Computed values

Q: What does spin-polarised G0W0 from r²SCAN (with PBEsol+U's spin-orbit coupling added) give for lithium iron oxide (Li2FeO4) (space group Fd-3m) (start: r²SCAN)?
A: The G0W0 quasiparticle band gap including spin-orbit coupling (r2SCAN starting point) is 2.38 eV, the conduction band edge spin splitting (r2SCAN+G0W0 with SOC) is 0.00 eV and the spin-orbit-corrected offset of the lowest empty d level above E_C in single-shot GW starting from r2SCAN is 0.00 eV.

Q: What does spin-polarised G0W0 from r²SCAN (with PBEsol+U's spin-orbit coupling added) give for magnesium cobalt manganese oxide (MgCo2Mn2O8) (space group Imm2) (start: r²SCAN)?
A: The G0W0 quasiparticle band gap including spin-orbit coupling (r2SCAN starting point) is 2.16 eV, the conduction band edge spin splitting (r2SCAN+G0W0 with SOC) is 0.00 eV and the spin-orbit-corrected offset of the lowest empty d level above E_C in single-shot GW starting from r2SCAN is 0.00 eV.

Q: What does spin-polarised G0W0 from r²SCAN (with r²SCAN+U's spin-orbit coupling added) give for strontium vanadium oxide (SrV2O5) (space group Pmmn) (start: r²SCAN)?
A: The G0W0 quasiparticle band gap including spin-orbit coupling (r2SCAN starting point) is 2.54 eV, the conduction band edge spin splitting (r2SCAN+G0W0 with SOC) is 0.00 eV and the spin-orbit-corrected offset of the lowest empty d level above E_C in single-shot GW starting from r2SCAN is 0.00 eV.